Calculated properties

Compound & Symmetry & Theory & Onset of direct absorption at 1 per μm [eV] & Calculated onset above band gap [eV] & Onset of direct absorption at 10 per μm [eV] & Direct absorption at 589 nm [per μm] & Efficiency of an ideal solar cell 0.5 μm thick by direct absorption [%] \\
\hline
YNpO4(OH)2 & P-1 & r²SCAN shifted to the HSE06 gap & 3.34 & 0.20 & 4.38 & 0.00 & 1.7 \\
InNiNaCl6 & P-31c, trigonal & r²SCAN+U shifted to the HSE06 gap & 4.88 & 0.22 & 5.00 & 0.00 & 0.0 \\